r²SCAN run on Sc₃Ru₂Ag₃ (P4/mmm, tetragonal) finished: enthalpy of formation = -0.43 eV atom⁻¹
GGA-PBEsol run on AgCuGa (P3m1, trigonal) finished: lowest zone-center optical phonon frequency (negative if imaginary) = 70.80 cm⁻¹, phonon-induced electrical resistivity parallel to the basal plane at room temperature = 8.312 μΩ-cm, c-axis resistivity due to electron-phonon scattering at room temperature = 9.099 μΩ-cm, e-ph coupling constant = 0.510, electron MFP at room temperature = 9.992 nm
LDA run on NiAs-type titanium monoarsenide (P6₃/mmc, hexagonal) finished: electronic DOS in a window of about ±0.2 eV centered on the Fermi energy = 0.786 states/eV per atom, Fermi velocity averaged over the Fermi surface = 3.040 10⁵ m/s
r²SCAN run on GdAu4Sn (F-43m) finished: largest local moment = 7.08 μB, magnetization = 0.00 T, absolute value of the spin polarization at EF = 0.0 %, energy gain of the FM state over the most stable alternative spin configuration = -6 meV per magnetic atom
GGA-PBEsol run on layered LiCoO2 (R-3m) (remark: doubtful) finished: static dielectric constant ε0 = 16.2
optB88-vdW run on IrSi₂ (Fm-3m, cubic) finished: lowest zone-center optical phonon frequency (negative if imaginary) = 242.7 cm⁻¹
r²SCAN run on Cs2NaFe2S4 (C2) finished: theoretical density = 3.47 g cm⁻³, ΔE vs. competing phases = -11 meV/atom, atomisation energy per atom = 3.74 eV atom⁻¹
r²SCAN run on Rb₃Au₇ (Cmmm, orthorhombic) finished: magnetic moment = 0.00 Bohr magnetons per atom
r2SCAN+rVV10 run on MnFe2S4 (R3m) finished: magnetic moment = 0.65 Bohr magnetons per atom
r²SCAN run on VReO₆ (Pm, monoclinic) finished: theoretical density = 5.34 g cm⁻³, atomisation energy per atom = 5.58 eV atom⁻¹
PET-OMat-S (machine-learned potential) run on CaAl2S4 (I-4) (remark: doubtful: it relaxed to a cell whose proportions differ from the given one's by over 8%) finished: lowest zone-center optical phonon frequency (negative if imaginary) = 90.12 cm⁻¹
r2SCAN+U run on NaLa₄NiO₈ (C2/m, monoclinic) finished: largest local moment = 0.90 μB, magnetization = 0.00 T, energy gain of the FM state over the most stable alternative spin configuration = -1 meV per magnetic atom